[r2SCAN meta-GGA] TiC3O8 (space group C2): unit cell volume (24 atoms) = 212.5 Å³
[DFT (PBEsol)] intermetallic LaY2In (space group I-4m2): unit cell volume (8 atoms) = 227.2 Å³
[DFT (PBEsol)] SnGeO4 (space group Pmmm): unit cell volume (12 atoms) = 130.7 Å³
[r²SCAN+rVV10] Tl4SmDy3S8 (thallium samarium dysprosium sulfide) (space group R-3m): unit cell volume (hexagonal axes, 48 atoms) = 1245 Å³
[revTPSS] BaP3 (barium phosphide) (space group P2_1/c): unit cell volume = 398.1 Å³, number of atoms in the cell = 16
[r2SCAN meta-GGA] Sn5Os8Nb3Sr2K (space group P4/mmm): unit cell volume (19 atoms) = 422.6 Å³
[r2SCAN meta-GGA] AlIn2BN4 (space group Amm2): unit cell volume (16 atoms) = 183.7 Å³, volume per atom = 11.48 Å³
[MACE-MPA-0 (machine-learned potential)] CsRbO2 (cesium rubidium oxide) (space group Imm2): unit cell volume (8 atoms) = 207.6 Å³
[r2SCAN meta-GGA] Cu2ZnTcO6 (copper zinc technetium oxide) (space group P1): unit cell volume (Z = 1) = 106.4 Å³, volume per atom = 10.64 Å³
[vdW-DF-cx] alpha-titanium (space group P6_3/mmc): unit cell volume (2 atoms) = 33.79 Å³
[DFT (PBEsol)] intermetallic Ag6Al (space group I4/mmm): unit cell volume = 230.0 Å³, number of formula units Z = 2
[r²SCAN+U] Cs2MnFeCl6 (cesium manganese iron chloride) (space group C2/m): unit cell volume = 1095 Å³, number of atoms in the cell = 40
[DFT (PBEsol)] Cr2Sc2CSi2 (space group C2/m): unit cell volume (14 atoms) = 194.4 Å³, volume per atom = 13.89 Å³
[SevenNet-l3i5 (machine-learned potential)] TaNbCSi (space group R3m): unit cell volume (hexagonal axes) = 169.0 Å³, number of formula units Z = 3
[r2SCAN meta-GGA] Ag8BeV7F48 (space group C2/m): unit cell volume (Z = 2) = 1809 Å³
[r²SCAN+D3(BJ)-ATM] CaBiO3 (space group R3): unit cell volume (hexagonal axes) = 439.7 Å³, number of atoms in the cell = 30
[r2SCAN meta-GGA] GaAgCsFrCl6 (space group F-43m): unit cell volume = 1098 Å³, number of atoms in the cell = 40, volume per atom = 27.45 Å³
[HSE06 hybrid DFT] Ag2MgGeSe4 (space group I-42m): unit cell volume (Z = 2) = 416.6 Å³, volume per atom = 26.04 Å³
[DFT (PBE)] intermetallic La2Ru (space group I4/mcm): unit cell volume = 334.7 Å³, number of formula units Z = 4, volume per atom = 27.89 Å³
[r2SCAN meta-GGA] Zn6Hg2RuNiY2 (space group R3m): unit cell volume (hexagonal axes) = 598.0 Å³, number of formula units Z = 3
[r²SCAN+rVV10] Zr2PON (space group Pbca): unit cell volume = 575.6 Å³, number of formula units Z = 8, volume per atom = 14.39 Å³
[r2SCAN meta-GGA] cesium hexafluoroaurate(V) (space group R-3): unit cell volume (hexagonal axes) = 428.9 Å³, number of atoms in the cell = 24
[DFT (PBEsol)] CuAgSr2S2F2 (space group P-4m2): unit cell volume (8 atoms) = 138.6 Å³
[r2SCAN meta-GGA] PbMg15B144N16 (space group R3m): unit cell volume (hexagonal axes, Z = 3) = 4182 Å³
[r2SCAN meta-GGA] TaNb5N6 (tantalum niobium nitride) (space group P-62m): unit cell volume = 130.2 Å³, number of atoms in the cell = 12
[r²SCAN+rVV10] Cu2ZnGeSe4 (space group I-4): unit cell volume = 343.5 Å³, number of formula units Z = 2, volume per atom = 21.47 Å³
[HSE06+D3(BJ)] HfZrPtS6 (hafnium zirconium platinum sulfide) (space group P3m1): unit cell volume (9 atoms) = 179.6 Å³
[DFT (PBEsol)] B1 lead(II) telluride: unit cell volume = 266.4 Å³, number of formula units Z = 4
[PET-OMAD-S (machine-learned potential)] NbTaAl2 (space group Cmmm): unit cell volume = 130.9 Å³, number of atoms in the cell = 8
[r2SCAN meta-GGA] intermetallic BaMgAg (space group I4/mmm): unit cell volume (12 atoms) = 381.5 Å³
[DFT (PBEsol)] Sb2GeTe4 (space group C2/m): unit cell volume (Z = 2) = 440.7 Å³
[DFT (PBEsol)] WPt6Al6 (space group Cm): unit cell volume = 413.0 Å³, number of atoms in the cell = 26